Computed values

Zn6S3Te2Se [C2] / DFT (r2SCAN) / average distance d_avg from Te to the 4 nearest atoms: 2.591 Å / average distance d_avg from Se to the 4 nearest atoms: 2.453 Å